Calculated properties

When the (01-15) surface plane of rhombohedral HgInPSe [R3m] is calculated with r²SCAN+rVV10 (remark: may be polar), the surface energy is 0.70 J/m^2.
We ran DFT-r2SCAN on the (103) surface plane of tetragonal SrAu2Ga2 [P4/nmm] and found that its surface energy is 0.81 J/m^2.
We ran DFT-r2SCAN on the (100) surface plane of orthorhombic Sc2W3O12 [Pbcn] and found that its surface energy is 0.40 J/m^2.
We ran DFT-r2SCAN on the (103) surface plane of CuAl2-type Ta2Ni [I4/mcm] (ISPIN = 1) and found that its surface energy is 3.03 J/m^2.